DFT results

the hexagonal ZrB₂ (0001)/6H SiC (0001)B interface was studied in r2SCAN+rVV10 with HSE06 band edges (remark: this method failed a lab check: a barrier's change between two metals on one substrate), where its ΦBn equals 0.54 eV and its ΦBp equals 2.38 eV.
Fm-3m Pt(111) on P212121 ZnO2H2(001), fit 2 was studied in r2SCAN+rVV10 with HSE06 band edges (remark: this method failed a lab check: a barrier's change between two metals on one substrate), where its ΦBn equals 2.48 eV and its ΦBp equals 2.45 eV.
Within r2SCAN+rVV10 with HSE06 band edges, monolayer HfS2 on Cd(10-10) (remark: this method failed a lab check: a barrier's change between two contacts, against spectra) is found to have a ΦBn of 0.24 eV and a ΦBp of 1.814 eV.
the CoSi₂(110)/Si(110) interface was studied in HSE (remark: an idealized interface; the same calculation in r2SCAN failed its lab check), where its electron Schottky barrier height equals 0.45 eV and its φB,p equals 0.70 eV.